TaNbW4 (C2/m); GGA-PBEsol; volume of the unit cell 194.7 Å³; number of formula units Z 2
La2Ni (I4/mcm); MS0; volume of the unit cell (Z = 4) 314.9 Å³
LiNbO3-type ZnSnO3 (R3c); GGA-PBEsol; volume of the unit cell (hexagonal axes, 30 atoms) 338.0 Å³; volume per atom 11.27 Å³
CaPdBi2O6 (R3); GGA-PBEsol; volume of the unit cell (hexagonal axes, 30 atoms) 414.9 Å³; volume per atom 13.83 Å³
FeZr6Cl14 (Cmce); r2SCAN+rVV10; volume of the unit cell 2150 Å³; number of formula units Z 4; volume per atom 25.60 Å³
LiTiAlGa (Pmm2); MACE-MPA-0 (machine-learned potential); volume of the unit cell (8 atoms) 121.9 Å³
Ru5Ni2Si4 (P3m1); r²SCAN; volume of the unit cell 143.4 Å³; number of atoms in the cell 11; volume per atom 13.04 Å³
H2AlCl5 (P1); HSE06+D3(BJ); volume of the unit cell (Z = 1) 187.1 Å³; volume per atom 23.39 Å³
BaPbTa2O6 (P4/mmm); r²SCAN; volume of the unit cell (10 atoms) 135.6 Å³
CuMg15Ni16O32 (I4/mmm); r2SCAN+U; volume of the unit cell (128 atoms) 1176 Å³
ordered AlAs0.25P0.75 (P-43m); GGA-PBEsol; volume of the unit cell (8 atoms) 168.4 Å³
ordered MgTe0.75S0.25 (Cm); GGA-PBEsol; volume of the unit cell (16 atoms) 483.8 Å³; volume per atom 30.23 Å³
Ga2InN2As (P3m1); SOGGA; volume of the unit cell 96.49 Å³; number of atoms in the cell 6
Hf2ZrN (Cmmm); SCAN; volume of the unit cell (8 atoms) 138.3 Å³
BaSrTi2Sn4O12 (I4mm); GGA-PBEsol; volume of the unit cell 520.0 Å³; number of formula units Z 2
In2NbO3 (P2_1); r²SCAN; volume of the unit cell 1213 Å³; number of atoms in the cell 72
MnFe2Co (Pmmm); SevenNet-0 (machine-learned potential); volume of the unit cell (Z = 1) 45.94 Å³; volume per atom 11.48 Å³
layered hexagonal AlN; MACE-MPA-0 (machine-learned potential); volume of the unit cell (Z = 2) 39.53 Å³
TaGe2 (P6222); TM; volume of the unit cell 141.7 Å³; number of formula units Z 3
CsCd4Sb3 (P4/mmm); r2SCAN+rVV10; volume of the unit cell 253.8 Å³; number of formula units Z 1; volume per atom 31.73 Å³
TaPtGe (Pnma); r2SCAN+SOC; volume of the unit cell (12 atoms) 191.3 Å³
KBiSe2 (R-3m); r2SCAN+rVV10; volume of the unit cell (hexagonal axes, 12 atoms) 359.8 Å³
Zr2MoAu (P4/mmm); GGA-PBEsol; volume of the unit cell 74.50 Å³; number of formula units Z 1; volume per atom 18.63 Å³
Mg3BeN2O (P4/mmm); HSE; volume of the unit cell 71.32 Å³; number of atoms in the cell 7
Ta2WPtSe8 (P3m1); r2SCAN+rVV10; volume of the unit cell (12 atoms) 260.9 Å³
CdHfRh4Zn2 (P4/mmm); PET-MAD-S 1.6 (machine-learned potential); volume of the unit cell (Z = 1) 118.7 Å³
ZnMn2Se4 (I-4); r²SCAN; volume of the unit cell (Z = 2) 343.1 Å³
Na2SO4 (Cmcm); PET-MAD-S 1.6 (machine-learned potential); volume of the unit cell 343.1 Å³; number of formula units Z 4; volume per atom 12.25 Å³
Lu3AgO6 (P2/m); MACE-MPA-0 (machine-learned potential); volume of the unit cell 133.4 Å³; number of atoms in the cell 10
CdHgBe5S7 (R3m); GGA-PBEsol; volume of the unit cell (hexagonal axes) 706.8 Å³; number of formula units Z 3
ordered PdIn0.5Al0.5 (P4/mmm); LAK; volume of the unit cell 67.40 Å³; number of atoms in the cell 4
YbTaON2 (Pnma); r²SCAN; volume of the unit cell (Z = 4) 240.8 Å³